Q: What does DFT-r2SCAN give for AgBiSbAs5P8 in P21/m?
A: The crystal density is 4.22 g/cm3, the decomposition energy ΔEd (compound minus competing phases) is 21 meV atom⁻¹ and the E_coh per atom is 3.08 eV atom⁻¹.

Task: estimate the DFT-r2SCAN result for ScNi3B2 in P6/mmm.
Answer: magnetization M 0.00 μB/atom

Q: What does DFT-r2SCAN give for ordered Na0.5Li0.5OsO3 in R32?
A: The formation energy is -1.42 eV atom⁻¹.

Task: estimate the DFT-PBEsol result for Sr3CaS4 in Pm-3m.
Answer: average electron effective mass 0.40 m₀

Task: estimate the DFT-r2SCAN result for Li2Mg2In in R-3m (wavelength: 300, thickness: 10).
Answer: lowest plasma energy ħω_p over all polarisations 5.11 eV, optical reflectance for 300 nm light 76 %, localized surface plasmon resonance quality factor −ε1/ε2 at 300 nm 2.13, L* value 89, CIELAB red–green component -1 and b* color value (+ yellow, − blue) -1

Task: estimate the DFT-PBE result for ScNbH2 in Pmmm.
Answer: cell volume per atom 11.6 Å³ per atom

Task: estimate the PET-OMAD-S+D3(BJ) (machine-learned potential) result for BeSbSe3 in R-3.
Answer: lowest zone-centre optic mode frequency (negative when imaginary) -67.52 cm⁻¹

Q: What does DFT-r2SCAN give for GaNbTe in I4/mmm?
A: The bulk modulus B0 is 43 GPa.

Task: estimate the DFT-PBE result for Ba2Er2Se3S2 in Cmc21 (remark: 4f levels left out).
Answer: computed bandgap energy 1.74 eV

Task: estimate the r²SCAN+D4 result for SbAs3Te2S4 in P21.
Answer: computed bandgap energy 0.95 eV

Task: estimate the DFT-PBEsol result for K4ZnAs2 in R-3m (-1% isotropic strain within the (0001) plane).
Answer: lowest zone-centre optic mode frequency (negative when imaginary) 38.62 cm⁻¹, directionally averaged lattice thermal conductivity κL at room temperature 1.193 W m-1 K-1, κph(300 K) perpendicular to the c axis 1.298 W m-1 K-1, κL along the c axis at room temperature 0.984 W m-1 K-1 and mean phonon thermal conductivity κph at room temperature, excluding phonon-isotope scattering 1.197 W m-1 K-1

Task: estimate the DFT-r2SCAN result for KTlO2 in R-3m.
Answer: pressure coefficient of the mean refractive index -5.03 10⁻³ per GPa, maximum stress-optic coefficient 28.55 per TPa and max. AOFM for longitudinal acoustic waves 19 10⁻¹⁵ s³/kg

Task: estimate the DFT-r2SCAN result for LiIr in P63/mmc.
Answer: magnetization M 0.00 μB/atom

Task: estimate the r²SCAN+rVV10 fit to orders result for TlCuFe2S4 in Fmm2 (transition: Néel).
Answer: Néel temperature in the mean-field approximation from a fit to the energies of magnetic configurations 1679 K, Curie-Weiss temperature from energy mapping -2072 K, magnon band width W_mag (fit to spin configurations) 198 meV and spin-wave velocity (total-energy mapping) 68.3 km/s

Q: What does r²SCAN+rVV10 give for Lu2Pt in Pnma?
A: The crystal density is 13.27 g/cm3, the decomposition energy ΔEd (compound minus competing phases) is -55 meV atom⁻¹, the E_coh per atom is 6.14 eV atom⁻¹ and the total DOS at the Fermi energy is 0.77 per eV per atom.

Task: estimate the DFT-r2SCAN result for Zr2Cu2In in P4/mbm.
Answer: crystal density 7.85 g/cm3, decomposition energy ΔEd (compound minus competing phases) 22 meV atom⁻¹, E_coh per atom 4.64 eV atom⁻¹ and total DOS at the Fermi energy 0.63 per eV per atom